According to DFT-r2SCAN, TiPtCu (I4mm) has an elastic constant (C11) of 223 GPa, an elastic constant (C12) of 194 GPa, an elastic constant (C13) of 134 GPa, an elastic constant (C33) of 347 GPa, an elastic constant (C44) of 82.8 GPa and an elastic constant (C66) of 128 GPa.
At the r2SCAN+rVV10 and r2SCAN level, Ta₃SBr₇ (Cm, no. 8) shows an elastic constant (C46) of 2.3 GPa.
At the DFT-r2SCAN level, Pd7Se4 (P21212) shows an elastic constant (C11) of 137 GPa, an elastic constant (C12) of 87.5 GPa, an elastic constant (C13) of 122 GPa, an elastic constant (C22) of 144 GPa, an elastic constant (C23) of 127 GPa and an elastic constant (C33) of 192 GPa.
At the DFT-r2SCAN level, Bi2CuScS5 (Cmc21) shows an elastic constant (C11) of 113 GPa, an elastic constant (C12) of 10.9 GPa, an elastic constant (C13) of 22.1 GPa, an elastic constant (C22) of 24.2 GPa, an elastic constant (C23) of 13.1 GPa and an elastic constant (C33) of 55.8 GPa.
At the DFT-r2SCAN level, Y₃Ag₂Zn₄ (C2/m, no. 12) shows an elastic constant (C44) of 31.9 GPa, an elastic constant (C55) of 27.2 GPa, an elastic constant (C66) of 33.1 GPa, an elastic constant (C15) of -14.8 GPa, an elastic constant (C25) of -5.9 GPa and an elastic constant (C35) of -15.3 GPa.
At the DFT-r2SCAN level, Ca₄Cr₇Al₅₁ (P-3m1, no. 164) shows an elastic constant (C11) of 162 GPa, an elastic constant (C12) of 44.1 GPa, an elastic constant (C13) of 44.0 GPa, an elastic constant (C33) of 143 GPa, an elastic constant (C44) of 58.2 GPa and an elastic constant (C14) of 2.1 GPa.
According to DFT-r2SCAN, Mg₂AlVO₆ (R3, no. 146) has an elastic constant (C15) of 4.2 GPa.
At the DFT-r2SCAN level, MnAgGa₂ (P4/mmm, no. 123) shows an elastic constant (C11) of 165 GPa, an elastic constant (C12) of 44.3 GPa, an elastic constant (C13) of 62.2 GPa, an elastic constant (C33) of 125 GPa, an elastic constant (C44) of 22.1 GPa and an elastic constant (C66) of 50.7 GPa.
According to r2SCAN+rVV10, C₁₂H₁₆K₂N₁₂O₁₆Zn (C2/m, no. 12) has an elastic constant (C44) of 2.0 GPa, an elastic constant (C55) of 7.4 GPa, an elastic constant (C66) of 19.9 GPa, an elastic constant (C15) of -3.6 GPa, an elastic constant (C25) of 0.3 GPa and an elastic constant (C35) of 0.6 GPa.
At the DFT-r2SCAN level, Y4Mg3Ga (P4/mmm) shows an elastic constant (C11) of 71.5 GPa, an elastic constant (C12) of 36.2 GPa, an elastic constant (C13) of 40.8 GPa, an elastic constant (C33) of 63.7 GPa, an elastic constant (C44) of 51.7 GPa and an elastic constant (C66) of 44.2 GPa.
According to DFT-r2SCAN, YPd₃O₆ (Cmmm, no. 65) has an elastic constant (C44) of 38.1 GPa, an elastic constant (C55) of 52.4 GPa and an elastic constant (C66) of 86.1 GPa.
According to DFT-r2SCAN, YRhGa₅ (P4/mmm, no. 123) has an elastic constant (C11) of 182 GPa, an elastic constant (C12) of 34.7 GPa, an elastic constant (C13) of 63.8 GPa, an elastic constant (C33) of 177 GPa, an elastic constant (C44) of 51.9 GPa and an elastic constant (C66) of 38.2 GPa.
According to r2SCAN+rVV10, Ba₇Ga₄As₉ (Pmmn, no. 59) has an elastic constant (C11) of 89.8 GPa, an elastic constant (C12) of 33.0 GPa, an elastic constant (C13) of 29.3 GPa, an elastic constant (C22) of 60.3 GPa, an elastic constant (C23) of 21.4 GPa and an elastic constant (C33) of 81.3 GPa.
According to r2SCAN+U+rVV10, MnInF₃ (P-1, no. 2) has an elastic constant (C45) of -2.0 GPa, an elastic constant (C46) of -1.1 GPa and an elastic constant (C56) of 2.6 GPa.
According to DFT-r2SCAN, IrTaO₄ (I4₁md, no. 109) has an elastic constant (C11) of 555 GPa, an elastic constant (C12) of 36.2 GPa, an elastic constant (C13) of 214 GPa, an elastic constant (C33) of 358 GPa, an elastic constant (C44) of 88.4 GPa and an elastic constant (C66) of 29.3 GPa.
According to r2SCAN+rVV10, Ca₂YAgTe₄ (P2/m, no. 10) has an elastic constant (C46) of 8.0 GPa.